Computed values

SrRu2GeP (space group #107) by SCAN -> cell volume V 182.2 Å³, number of atoms in the cell 10
TaNbSb4 (space group #8) by r2SCAN meta-GGA -> cell volume V 273.8 Å³, number of atoms in the cell 12
Cs2CoF5 (space group #123) by PET-OMat-S (machine-learned potential) -> cell volume V (8 atoms) 174.1 Å³
SnV2O7 (space group #205) by r²SCAN+rVV10 -> cell volume V (40 atoms) 666.8 Å³